Calculated properties

PBEsol gives HfNb2CN2 (space group P3m1) a volume of the unit cell of 66.09 Å³, a number of atoms in the cell of 6 and a volume per atom of 11.02 Å³.

r2SCAN gives TiAuAl intermetallic (space group F-43m) a volume of the unit cell (Z = 4) of 223.4 Å³.

r2SCAN gives AgCr5S8 (silver chromium sulfide) (space group Cm) a volume of the unit cell (Z = 2) of 533.4 Å³.

r2SCAN+rVV10 gives dicesium telluride (space group Pnma) a volume of the unit cell of 583.1 Å³ and a number of atoms in the cell of 12.

PBE predicts that Ga3AlP2As2 (space group Cm) has a volume of the unit cell of 361.7 Å³ and a number of formula units Z of 2.

PET-OMat-S (machine-learned potential) gives Ta2TiN3 (tantalum titanium nitride) (space group P-62c) a volume of the unit cell of 134.2 Å³ and a number of atoms in the cell of 12.

r2SCAN+rVV10 gives AcCuTeSe (space group P21/c) a volume of the unit cell of 423.5 Å³ and a number of formula units Z of 4.

PET-OMat-S (machine-learned potential) predicts that Hf2Co4Ga3 intermetallic (space group C2/m) has a volume of the unit cell (18 atoms) of 254.7 Å³.

Stillinger-Weber (force field) gives Hg3S2Se (space group Cc) a volume of the unit cell of 626.0 Å³ and a number of formula units Z of 4.

GFN1-xTB (tight binding) gives GeSi7 (space group Amm2) a volume of the unit cell of 356.2 Å³ and a number of formula units Z of 2.

PBE gives SrYbAuAs (strontium ytterbium gold arsenide) (space group F-43m) a volume of the unit cell (Z = 4) of 410.7 Å³.

PBEsol gives InGa2AlP4 (indium gallium aluminum phosphide) (space group I-4) a volume of the unit cell of 342.1 Å³ and a number of formula units Z of 2.

r2SCAN+rVV10 gives TlCNO (space group Ima2) a volume of the unit cell of 273.6 Å³ and a number of atoms in the cell of 16.

PBE+U gives Ba3NiRhO6 (barium nickel rhodium oxide) (space group R-3c) a volume of the unit cell (hexagonal axes, Z = 6) of 1018 Å³ and a volume per atom of 15.42 Å³.

LDA predicts that LiAuSb (space group P4/nmm) has a volume of the unit cell (Z = 2) of 126.8 Å³ and a volume per atom of 21.13 Å³.

PBEsol gives ordered Cd0.5Zn0.5O (space group R3m) a volume of the unit cell (hexagonal axes) of 167.0 Å³, a number of atoms in the cell of 12 and a volume per atom of 13.92 Å³.

r2SCAN gives zinc-blende BP (space group F-43m) a volume of the unit cell of 93.28 Å³ and a number of atoms in the cell of 8.

PBEsol gives CdZn3S3Se (space group P1) a volume of the unit cell of 170.8 Å³ and a number of formula units Z of 1.

r2SCAN+rVV10 gives La2PSe (space group R-3m) a volume of the unit cell (hexagonal axes) of 334.7 Å³ and a number of formula units Z of 3.

PBE predicts that Na4AuTlSn3 intermetallic (space group Cc) has a volume of the unit cell (Z = 4) of 1079 Å³.

PBE predicts that CdSnSSe (space group P4/mmm) has a volume of the unit cell (4 atoms) of 97.00 Å³.

r2SCAN gives Hf4Ta5W10 intermetallic (space group R3m) a volume of the unit cell (hexagonal axes, Z = 3) of 1033 Å³.

PBEsol gives Nb3Ru intermetallic (space group Immm) a volume of the unit cell (8 atoms) of 131.1 Å³.

LDA predicts that Fe3Co2Pt (space group P-3m1) has a volume of the unit cell of 68.60 Å³, a number of atoms in the cell of 6 and a volume per atom of 11.43 Å³.

r2SCAN predicts that FrAu3S2 (space group C2/m) has a volume of the unit cell of 370.4 Å³ and a number of atoms in the cell of 12.

PET-MAD-S 1.6 (machine-learned potential) gives Ga5AlN3P3 (space group P3m1) a volume of the unit cell of 184.8 Å³ and a number of formula units Z of 1.

PET-MAD-S 1.6+D3(BJ) (machine-learned potential) gives Na2AgF3 (sodium silver fluoride) (space group P-3m1) a volume of the unit cell of 76.00 Å³ and a number of formula units Z of 1.

PBEsol predicts that Mg3Sn5 intermetallic (space group Pmmm) (remark: doubtful: it relaxed to a cell whose proportions differ from the given one's by over 8%) has a volume of the unit cell (8 atoms) of 192.8 Å³ and a volume per atom of 24.10 Å³.

HSE12s predicts that SrPd2SiAs (space group I4mm) has a volume of the unit cell of 188.7 Å³ and a number of atoms in the cell of 10.

EAM (force field) predicts that Co3Pd (space group P-6m2) has a volume of the unit cell of 48.85 Å³, a number of atoms in the cell of 4 and a volume per atom of 12.21 Å³.

PBE gives Zn3Ga2O6 (zinc gallium oxide) (space group Cm) a volume of the unit cell (22 atoms) of 255.1 Å³.

r2SCAN predicts that HfPd2Si (hafnium palladium silicide) (space group P6_3/mmc) has a volume of the unit cell of 129.9 Å³ and a number of atoms in the cell of 8.